formula & symmetry & system & functional & result & experiment \\
\hline
tetragonal Na$_2$AgBi & P4/mmm & - & r2SCAN+rVV10 & crystallographic density D$_x$ 6.14 g/cm^3; formation energy ΔE$_{cp}$ relative to the most competing phases 224 meV per atom; cohesive energy per atom 2.12 eV/atom; DOS(E$_F$) 0.30 per eV per atom & - \\
beta-cristobalite-type GeO$_2$ & I$\bar{4}$2d & - & PBEsol & crystallographic density D$_x$ 3.594 g/cm^3; average nearest-neighbor distance 1.754 Å; a-axis lattice constant 5.078 Å; lattice parameter c 7.498 Å; average of the 4 shortest interatomic distances from the Ge site 1.754 Å & GeO2 (rutile, P42/mnm): density 6.28 g/cm³ (298 K) \\
Nd2O2Te & P-3m1 & - & PBE & crystallographic density D$_x$ 6.91 g/cm^3; formation energy ΔE$_{cp}$ relative to the most competing phases 75 meV per atom & - \\
NbNTe & P4/nmm & - & r2SCAN+rVV10 & crystallographic density D$_x$ 6.87 g/cm^3; formation energy ΔE$_{cp}$ relative to the most competing phases 189 meV per atom; cohesive energy per atom 5.44 eV/atom; DOS(E$_F$) 0.50 per eV per atom & - \\
NbH & Cccm & - & r2SCAN & crystallographic density D$_x$ 7.51 g/cm^3; DOS(E$_F$) 0.25 per eV per atom & NbH (phase not stated): density 7.6 g/cm³ \\
hexagonal KGe$_3$NbO$_9$ & P$\bar{6}$c2 & - & r2SCAN & crystallographic density D$_x$ 3.79 g/cm^3; formation energy ΔE$_{cp}$ relative to the most competing phases 16 meV per atom; cohesive energy per atom 5.32 eV/atom & - \\
orthorhombic SbBr$_2$Cl & Pnma & - & r2SCAN+rVV10 & crystallographic density D$_x$ 4.14 g/cm^3; cohesive energy per atom 2.57 eV/atom & - \\
orthorhombic LiLa$_4$RhO$_8$ & Cmmm & - & r2SCAN & crystallographic density D$_x$ 6.42 g/cm^3; formation energy ΔE$_{cp}$ relative to the most competing phases 17 meV per atom; cohesive energy per atom 6.27 eV/atom & - \\
cubic CaZnSn & F$\bar{4}$3m & - & r2SCAN & crystallographic density D$_x$ 5.04 g/cm^3; formation energy ΔE$_{cp}$ relative to the most competing phases 64 meV per atom; cohesive energy per atom 2.80 eV/atom; DOS(E$_F$) 0.11 per eV per atom & - \\
hexagonal B$_3$O$_3$N & P6$_3$/m & - & PBE & crystallographic density D$_x$ 3.22 g/cm^3; formation energy ΔE$_{cp}$ relative to the most competing phases 226 meV per atom; cohesive energy per atom 6.59 eV/atom & - \\
LaTcO2N & P212121 & - & r2SCAN & crystallographic density D$_x$ 7.48 g/cm^3; formation energy ΔE$_{cp}$ relative to the most competing phases 69 meV per atom; cohesive energy per atom 6.24 eV/atom; DOS(E$_F$) 0.28 per eV per atom & - \\
Pd2BeSi & Fm-3m & - & r2SCAN & crystallographic density D$_x$ 8.33 g/cm^3; formation energy ΔE$_{cp}$ relative to the most competing phases 97 meV per atom; cohesive energy per atom 4.63 eV/atom; DOS(E$_F$) 0.32 per eV per atom & - \\
tetragonal RbCaSb & P4/nmm & - & PBE & crystallographic density D$_x$ 3.29 g/cm^3; formation energy ΔE$_{cp}$ relative to the most competing phases -97 meV per atom; cohesive energy per atom 2.61 eV/atom & - \\
orthorhombic NiMnO(SO$_4$) & Imma & - & r2SCAN & crystallographic density D$_x$ 4.07 g/cm^3; formation energy ΔE$_{cp}$ relative to the most competing phases 118 meV per atom; cohesive energy per atom 4.62 eV/atom & - \\
AgTcF7 & P1 & - & r2SCAN+rVV10 & crystallographic density D$_x$ 5.08 g/cm^3; formation energy ΔE$_{cp}$ relative to the most competing phases 21 meV per atom; cohesive energy per atom 3.76 eV/atom & - \\
C4H5O2N3 & P1 & - & r2SCAN+D4 & crystallographic density D$_x$ 1.62 g/cm^3; formation energy ΔE$_{cp}$ relative to the most competing phases 430 meV per atom & - \\
Bi(BF4)F2 & P4/nmm & - & r2SCAN & crystallographic density D$_x$ 4.65 g/cm^3; cohesive energy per atom 4.52 eV/atom & - \\
orthorhombic Cs$_2$TiS$_3$ & Cmcm & - & PBEsol & crystallographic density D$_x$ 3.78 g/cm^3 & - \\
hexagonal MnS & P6$_3$/mmc & - & r2SCAN+rVV10 & crystallographic density D$_x$ 4.31 g/cm^3; formation energy ΔE$_{cp}$ relative to the most competing phases -70 meV per atom; cohesive energy per atom 4.38 eV/atom & MnS (Fm-3m): density 4 g/cm³; MnS (phase not stated): cohesive energy 185 kcal/mol (four-coordinate structure) \\
orthorhombic AuHg$_3$SO & Pmm2 & - & PBE+D3(BJ) & crystallographic density D$_x$ 10.89 g/cm^3; average nearest-neighbor distance 2.276 Å; a-axis lattice constant 6.720 Å; cell parameter along the b axis 7.650 Å; lattice parameter c 5.022 Å; average nearest-neighbor distance around O (CN = 2) 2.101 Å & - \\
cubic ScTc$_3$C & Pm$\bar{3}$m & - & r2SCAN & crystallographic density D$_x$ 8.30 g/cm^3; formation energy ΔE$_{cp}$ relative to the most competing phases 212 meV per atom; cohesive energy per atom 6.20 eV/atom; DOS(E$_F$) 0.62 per eV per atom & - \\
cubic HfMo$_2$Al & Fm$\bar{3}$m & - & r2SCAN & crystallographic density D$_x$ 9.90 g/cm^3; cohesive energy per atom 5.21 eV/atom; DOS(E$_F$) 1.264 per eV per atom & - \\
hexagonal TlGe$_3$TaO$_9$ & P$\bar{6}$c2 & - & r2SCAN+rVV10 & crystallographic density D$_x$ 5.74 g/cm^3; formation energy ΔE$_{cp}$ relative to the most competing phases 49 meV per atom; cohesive energy per atom 5.54 eV/atom & - \\
monoclinic ordered Ba$_2$Hg$_{0.5}$Cd$_{0.5}$P$_2$ & Cm & - & r2SCAN+rVV10 & crystallographic density D$_x$ 5.41 g/cm^3; formation energy ΔE$_{cp}$ relative to the most competing phases 7 meV per atom; cohesive energy per atom 3.57 eV/atom & - \\
tetragonal CaAu$_3$Ge & P4/nmm & - & r2SCAN & crystallographic density D$_x$ 11.19 g/cm^3; formation energy ΔE$_{cp}$ relative to the most competing phases 26 meV per atom; cohesive energy per atom 3.74 eV/atom; DOS(E$_F$) 0.41 per eV per atom & - \\
LiNi2TeO6 & P1 & - & r2SCAN & crystallographic density D$_x$ 5.76 g/cm^3; cohesive energy per atom 4.34 eV/atom & - \\
trigonal Na$_2$TeCl$_6$ & P$\bar{3}$1m & - & r2SCAN+rVV10 & crystallographic density D$_x$ 2.78 g/cm^3; cohesive energy per atom 2.77 eV/atom & - \\
rhombohedral Mg$_3$MoRhH$_{15}$ & R3 & ISPIN = 1 & r2SCAN & crystallographic density D$_x$ 2.82 g/cm^3; cohesive energy per atom 2.77 eV/atom & - \\
rhombohedral Sc$_3$Ni$_6$SiB$_2$ & R$\bar{3}$m & - & r2SCAN & crystallographic density D$_x$ 6.20 g/cm^3; cohesive energy per atom 5.40 eV/atom; DOS(E$_F$) 0.49 per eV per atom & - \\
triclinic As$_8$O$_{11}$ & P1 & - & r2SCAN & crystallographic density D$_x$ 3.91 g/cm^3; formation energy ΔE$_{cp}$ relative to the most competing phases 47 meV per atom & - \\
triclinic KGa$_2$I$_3$Br$_4$ & P1 & - & r2SCAN+rVV10 & crystallographic density D$_x$ 4.00 g/cm^3; cohesive energy per atom 2.73 eV/atom & - \\
LiMnO2 & Pmmn & - & r2SCAN & crystallographic density D$_x$ 4.27 g/cm^3; formation energy ΔE$_{cp}$ relative to the most competing phases -29 meV per atom; cohesive energy per atom 4.82 eV/atom & density 4.2 g/cm³ (orthorhombic) \\